Simulation summary

[r2SCAN meta-GGA] MgAu2Bi (space group P4/mmm): reflection dip wavelength λ_dip = 520 nm, reflectivity at the bottom of the spectral dip = 64 %
[r2SCAN meta-GGA] Ba6Nb2O11 (space group P1): ⟨q_Bader⟩(Ba) = 1.56 e, ⟨q_Bader⟩(Nb) = 2.77 e, ⟨q_Bader⟩(O) = -1.35 e
[r2SCAN meta-GGA] BaCePt2As2 (space group P-3m1): absorptive part of the interband relative permittivity at 3 eV = 7.4, absorptive part of the interband relative permittivity at 5 eV = 6.7
[r2SCAN+rVV10] Sr2MnSb2 (space group Pnma), (100) surface, ending in half a plane of Sb over 2 Sb and Mn: γ_surf = 1.06 J m-2
[r2SCAN+D3(BJ)-ATM] Zn2SnGeP4 (space group I-4): E_f = -0.27 eV/atom
[HSE06 hybrid DFT] Li2ScInS4 (space group P222_1): density = 2.742 g/cm3, mean nearest-neighbor separation = 2.450 Å, cell parameter a = 5.702 Å, b-axis lattice constant = 11.25 Å, c-axis length = 5.700 Å, average distance from the Li site to its 4 nearest neighbors = 2.458 Å
[r2SCAN meta-GGA] CoNi (space group Pmmn): ⟨q_Bader⟩(Co) = 0.13 e, ⟨q_Bader⟩(Ni) = -0.13 e
[a dielectric-dependent hybrid with spin–orbit coupling] β-Al0.25In0.5Ga1.25O3/β-(InxGa1−x)2O3 (x = 0.25) heterostructure, coherently strained to (010)-oriented β-Al0.25In0.5Ga1.25O3 (remark: this method failed a lab check: barrier for holes): valence band discontinuity ΔE_v (positive if higher in β-Al0.25In0.5Ga1.25O3) = 0.065 eV
[DFT (PBEsol)] HfTiMnRu (space group P4mm): average DOS within approximately ±0.2 eV of the Fermi level = 0.639 states/eV per atom, Fermi velocity averaged over the Fermi surface = 4.199 10⁵ m/s, spin polarization around the Fermi energy = -44.20 %, modulus of rigidity (Hill average) = 87.13 GPa, polycrystalline Young's modulus (Hill) = 227.9 GPa, elastic constant C11 = 360.1 GPa
[r2SCAN+rVV10] LaInSnBi (space group Pmmm): mean atoms-in-molecules (AIM) basin volume for La = 23.4 Å³, mean atoms-in-molecules (AIM) basin volume for In = 26.8 Å³, mean atoms-in-molecules (AIM) basin volume for Sn = 30.2 Å³, mean atoms-in-molecules (AIM) basin volume for Bi = 32.8 Å³
[r2SCAN+U] FeTiV4O12 (space group C2): shear modulus of elasticity = 34.2 GPa, elastic modulus = 84.7 GPa, ν = 0.24, density = 3.38 g/cm3, bulk modulus −V(∂P/∂V) = 50.0 GPa, universal elastic anisotropy (A_U) = 0.97
[r2SCAN meta-GGA] Hf4MoGe3 (space group I4/mcm): optical reflectivity R at 450 nm = 43 %, optical reflectivity R at 550 nm = 46 %, optical reflectivity R at 633 nm = 48 %, optical reflectivity R at 650 nm = 49 %
[r2SCAN meta-GGA] Cs2GaH3P4O14 (space group P2_1/c): shear modulus of elasticity = 17.2 GPa, elastic modulus = 43.4 GPa, ν = 0.26, density = 3.36 g/cm3, bulk modulus −V(∂P/∂V) = 28.8 GPa, universal elastic anisotropy (A_U) = 0.84
[r2SCAN meta-GGA] Cu2ScAlS2Se2 (space group C2): hole effective mass (harmonic mean over directions) = 1.101 m0
[r2SCAN+rVV10] Ccce AuSn4(001) on P-1 In4Sn3O12(001) (remark: this method failed a lab check: work of separation): ideal work of separation = 1.39 J m-2
[r2SCAN+rVV10] C15H18Cl2S2 (space group C2/c): 2p orbital population per C atom (occupied states) = 3.2, 1s orbital population per H atom (occupied states) = 0.7, occupied H 1s band center relative to the valence band maximum = -5.31 eV, 3p orbital population per S atom (occupied states) = 3.9, occupied S 3p band center relative to the valence band maximum = -3.58 eV, 3p orbital population per Cl atom (occupied states) = 5.2
[r2SCAN meta-GGA] Ni2MnAl (space group I4/mmm): mean atoms-in-molecules (AIM) basin volume for Ni = 15.3 Å³, mean atoms-in-molecules (AIM) basin volume for Mn = 10.9 Å³, mean atoms-in-molecules (AIM) basin volume for Al = 6.4 Å³
[r2SCAN meta-GGA] SmNiO3 (space group Pnma) (remark: 4f moments left out): maximum atomic magnetic moment μ_max = 0.96 Bohr magnetons, saturation magnetization = 0.22 T, magnitude of the spin polarization at the Fermi level = 100 %, energy change from FM to the most stable non-FM ordering = 20 meV per magnetic atom
[r2SCAN meta-GGA] K3Zr(SO4)F5·H2O (space group P2_1/c): main component V_zz of the EFG tensor at Zr = -7.00 ×10²¹ V/m², η_Q(Zr) = 0.96, Zr NQCC (absolute value) = 29.8 MHz, highest-frequency Zr NQR line = 7.92 MHz, main component V_zz of the EFG tensor at S = 2.80 ×10²¹ V/m², η_Q(S) = 0.85
[r2SCAN meta-GGA] Dy3Ni13B2 (space group P6/mmm): mean Dy on-site force constant = 115 N/m, mean Ni on-site force constant = 157 N/m, mean B on-site force constant = 184 N/m
[r2SCAN meta-GGA] Ti3GeO8 (space group P2/m): shear modulus of elasticity = 126 GPa, elastic modulus = 321 GPa
[r2SCAN+rVV10 with HSE06 band edges] CaAl2Te4 (space group P4/nbm), Mn at the Al position, site 2c at 0.75 0.25 0: number of unpaired electrons per defect of charge +1 = 3, number of unpaired electrons per defect of charge 0 = 4, number of unpaired electrons per defect of charge -1 = 5
[r2SCAN meta-GGA] LiBiHgF6 (space group P-31c): mean atomic volume = 14.5 Å³/atom
[r2SCAN meta-GGA] Y5Pb3 (space group P63/mcm): Y 4d PDOS at E_F (states/eV/Y atom) = 0.71, Pb 6s PDOS at E_F (states/eV/Pb atom) = 0.005, Pb 6p PDOS at E_F (states/eV/Pb atom) = 0.066